compound & space group & method & result \\
\hline
CrGaCuSe₄ & No. 91 & r²SCAN & average QTAIM charge of Cu 0.51 e; average QTAIM charge of Ga 1.12 e; average QTAIM charge of Cr 1.24 e; average QTAIM charge of Se -0.72 e \\
NpLiSb₂O₈ & No. 65 & r²SCAN+U & average QTAIM charge of Li 0.92 e; average QTAIM charge of Np 2.77 e; average QTAIM charge of Sb 3.05 e; average QTAIM charge of O -1.22 e \\
In₄Pt₂Pd₃ & No. 12 & r²SCAN & average QTAIM charge of Pd -0.40 e; average QTAIM charge of Pt -0.91 e; average QTAIM charge of In 0.75 e \\
Ti₄CuN₃ & No. 194 & r²SCAN & average QTAIM charge of Cu -1.05 e; average QTAIM charge of Ti 1.65 e; average QTAIM charge of N -1.84 e \\
IrRh₉Co₂ & No. 123 & r²SCAN & average QTAIM charge of Co 0.49 e; average QTAIM charge of Rh -0.09 e; average QTAIM charge of Ir -0.14 e \\
Zr₆C₃O₂N & No. 12 & r²SCAN & average QTAIM charge of Zr 1.93 e; average QTAIM charge of C -2.21 e; average QTAIM charge of O -1.51 e; average QTAIM charge of N -1.95 e \\
YSc5Pt6 & Cmmm & r²SCAN & average QTAIM charge of Y 1.75 e; average QTAIM charge of Sc 1.68 e; average QTAIM charge of Pt -1.69 e \\
AlPd₂Pr & No. 62 & r²SCAN & average QTAIM charge of Pr 1.53 e; average QTAIM charge of Pd -1.46 e; average QTAIM charge of Al 1.38 e \\